First-principles data

At the r2SCAN level, a configurationally random alloy of In0.75Mo0.25N in P6_3mc, no. 186 (remark: The cell didn't keep the structure that is given, since its atoms moved up to 1.2 Å from their sites, so its values are those of a distorted form) shows a volume per atom of 15.1 Å³/atom.
According to r2SCAN, tetragonal AgGaSiS4 in I-4, no. 82 has an electric field gradient (EFG) V_zz at silver nuclei of 4.71 ×10²¹ V/m², a η of the EFG at Ag of 0.00, an electric field gradient (EFG) V_zz at gallium nuclei of -0.089 ×10²¹ V/m², a η of the EFG at Ga of 0.00, a Ga quadrupolar coupling constant C_Q (absolute value) of 0.367 MHz and a highest NQR transition frequency for Ga of 0.184 MHz.
At the r2SCAN level, NbOF2 in P4/mmm shows a mass density of 3.808 g/cm³, a nearest-neighbor distance averaged over all atoms of 1.982 angstrom, a unit-cell edge length a of 4.083 angstrom, a lattice parameter c of 3.843 angstrom and a mean distance d_avg of the 6 nearest atoms from the Nb site of 2.002 angstrom.
At the r2SCAN level, orthorhombic N2H9InP2O8 in Fdd2, no. 43 shows a per-atom electron population of the occupied N(2p) states of 4.2, a normalized first moment of the occupied N 2p projected density of states about the VBM of -6.96 eV, a per-atom electron population of the occupied H(1s) states of 0.4, a normalized first moment of the occupied H 1s projected density of states about the VBM of -7.16 eV, a per-atom electron population of the occupied In(5s) states of 0.5 and a normalized first moment of the occupied In 5s projected density of states about the VBM of -6.38 eV.
At the r2SCAN+rVV10 level, Ni5RhSe12 in C2/m shows a volume per atom of 18.9 Å³/atom.
According to r2SCAN with HSE06 band edges, manganese incorporated on the arsenic sublattice in trigonal PbAs2O6 in P-31m, no. 162 (in the growth environment that most promotes this defect) (remark: further charges may be stable) has an E_form at the VBM (q = +2) of 1.99 eV, an E_form at the VBM (q = -1) of 1.67 eV and an E_form at the VBM (q = -2) of 4.70 eV.
At the r2SCAN level, rhombohedral MnSe in R-3m, no. 166 shows a m_h* (ab plane) of 0.43 m₀ and a c-axis hole effective mass of 0.67 m₀.
According to HSE06 + SOC, electrons in Y4Te3Se4 in C2/m has a 900 K Seebeck coefficient when doped to 1e+18 carriers per cubic centimeter of -727 uV/K, a 900 K Seebeck coefficient when doped to 1e+19 carriers per cubic centimeter of -529 uV/K, a 900 K Seebeck coefficient when doped to 1e+20 carriers per cubic centimeter of -331 uV/K and a 900 K Seebeck coefficient when doped to 1e+21 carriers per cubic centimeter of -134 uV/K.
According to PBEsol, tetragonal Ti4Fe in I4/m, no. 87 has a bulk modulus K of 139 GPa.
At the r2SCAN level, LaRh2Zn4 in P42/mnm shows a ħω_p,a of 4.3 eV and a Drude plasma energy ħω_p in the c direction of 5.6 eV.
At the r2SCAN+rVV10 level, SrIrSb in C2/m shows an imaginary part of the interband dielectric function at 3 eV of 9.0 and an imaginary part of the interband dielectric function at 5 eV of 6.3.
At the r2SCAN level, trigonal NiGaIO6 in P-31c, no. 163 shows a density of states effective mass for electrons of 0.39 m₀, an effective density of states in the conduction band at 300 K of 6.2e+18 per cm³, a spacing of the two lowest conduction bands in the spin channel of the CBM of 0.91 eV, an effective mass (holes) of 6.4 m₀, a density of states effective mass of holes of 16 m₀ and a N_V (300 K) of 1.6e+21 per cm³.